DFT results

| Crystal | Symmetry | Case | Theory | Result |
|---|---|---|---|---|
| glaserite-type Rb3Lu(PO4)2 | - | - | r2SCAN | me* (∥ ab) 0.45 m_0; me*[001] 0.48 m_0 |
| ZrCuAgAl | F-43m, no. 216 | - | r2SCAN | reflectance at 450 nm 43 %; reflectance at 550 nm 40 %; reflectance at 633 nm 50 %; reflectance at 650 nm 51 % |
| Ca5Pd2Bi | I4/mcm, no. 140 | - | r2SCAN | partial DOS of Ca 3d states at EF per eV and Ca atom 0.38; partial DOS of Pd 4d states at EF per eV and Pd atom 0.097; partial DOS of Bi 6s states at EF per eV and Bi atom 0.015; partial DOS of Bi 6p states at EF per eV and Bi atom 0.40 |
| CuGaTe2 | R3m, no. 160 | (10-11) surface plane, half a layer of Te termination above Cu and, on the other side, half a layer of Te termination above Ga | r²SCAN+rVV10 | average surface formation energy 0.54 J/m^2; isotropic part of the mean tensile surface stress 1.0 N/m |